{"formula": "CdHgTe₂", "sg": "P3m1", "xc": "r²SCAN", "volume of the conventional unit cell [Å³]": 141.6, "number of atoms in the cell": 4}
{"formula": "CuBr2", "sg": "I-42d", "xc": "PET-OMAD-S (machine-learned potential)", "volume of the conventional unit cell [Å³]": 305.2, "number of formula units Z": 4, "volume per atom [Å³]": 25.44}
{"formula": "Mn3(BO3)2", "sg": "Pnnm", "xc": "HSE06", "volume of the conventional unit cell (Z = 2) [Å³]": 229.7, "volume per atom [Å³]": 10.44}
{"formula": "rhodium(III) oxide hydroxide (RhO(OH))", "sg": "Pmn2₁", "xc": "r²SCAN", "volume of the conventional unit cell [Å³]": 65.84, "number of formula units Z": 2, "volume per atom [Å³]": 8.230}
{"formula": "HgCu₅", "sg": "Amm2", "xc": "PBEsol", "volume of the conventional unit cell [Å³]": 155.1, "number of atoms in the cell": 12}
{"formula": "SrLu₂F₈", "sg": "C2/m", "xc": "HSE06", "volume of the conventional unit cell (Z = 2) [Å³]": 286.8}
{"formula": "ScGaN2", "sg": "P3m1", "xc": "PET-OMat-S (machine-learned potential)", "volume of the conventional unit cell (4 atoms) [Å³]": 52.91}
{"formula": "Ti₃ZrNb₂N₆", "sg": "P3m1", "xc": "PBEsol", "volume of the conventional unit cell [Å³]": 122.7, "number of atoms in the cell": 12, "volume per atom [Å³]": 10.22}
{"formula": "ZnAsS", "sg": "Pnma", "xc": "r²SCAN", "volume of the conventional unit cell (12 atoms) [Å³]": 271.5}
{"formula": "PtAu₇", "sg": "Fm-3m", "xc": "PET-OMat-S (machine-learned potential)", "volume of the conventional unit cell [Å³]": 562.6, "number of atoms in the cell": 32}
{"formula": "La₅Te₅S₂", "sg": "C2/m", "xc": "r²SCAN+rVV10", "volume of the conventional unit cell (Z = 2) [Å³]": 797.0, "volume per atom [Å³]": 33.21}
{"formula": "La₂ScFeO₆", "sg": "P-6m2", "xc": "PET-OMat-S (machine-learned potential)", "remark": "not the ground state", "volume of the conventional unit cell (Z = 1) [Å³]": 149.2}